* Ti2S (space group P-3m1), on the lattice of Hf2S: PBEsol+DMFT Sommerfeld coefficient γ 5.166 mJ/(mol K²)